DFT results

phonons alone in r2SCAN, at 300 K gives In7HfO12 (indium hafnium oxide) [R-3, No. 148] an electronic mean free path ℓ at T = 300 K calculated with r²SCAN of 26.6 nm. phonons alone in r2SCAN, at 300 K gives Zr2AgCd [P4mm] an electronic mean free path ℓ at T = 300 K calculated with r²SCAN of 8.5 nm.